Computed values

Within GGA-PBEsol, the barium gold cadmium germanide BaAuCdGe₂ (I4̄m2) is found to have a resistivity times mean free path, ρλ (in the basal plane) of 20.17 10⁻¹⁶ Ω m², a resistivity times mean free path, ρλ (along c) of 18.81 10⁻¹⁶ Ω m², a Poisson's ratio (Hill average) of 0.285, a longitudinal speed of sound in a polycrystal of 3.578 km/s, a transverse speed of sound in a polycrystal of 1.961 km/s and an elastic Debye temperature of 229.3 K.
GaAlAsSb (R3m) (-2% biaxial strain in the (0001) plane) was studied in r²SCAN, where its volume equals 25.3 Å³ per atom.
Within r²SCAN, intermetallic Y₁₁Mg₉Zn₄ (Cmmm) is found to have a field gradient Vzz (Zn) of -1.85 ×10²¹ V/m², a field gradient's asymmetry (Zn) of 0.42, a quadrupole coupling size (Zn) of 5.45 MHz and a highest NQR line (Zn) of 1.58 MHz.
The (001) surface plane of calcium iron oxide Ca₂Fe₉O₁₃ (C2/m) (terminated by half a layer of CaO, with O beneath) was studied in r²SCAN, where its mean surface energy equals 1.56 J/m² and its mean tensile surface stress averaged over directions equals -1.5 N/m.